PBE predicts that monoclinic SnGe2Si3N8 [Pm, No. 6] has a unit-cell volume of 171.1 Å³ and a number of atoms in the cell of 14.
PBEsol predicts that monoclinic Ti2Nb3S4 [C2/m, No. 12] has a conventional cell volume (Z = 2) of 295.7 Å³ and a volume per atom of 16.43 Å³.